Computed values

Task: estimate the DFT-PBEsol result for hexagonal SnCuLu (space group #186).
Answer: formation energy -0.6 eV/atom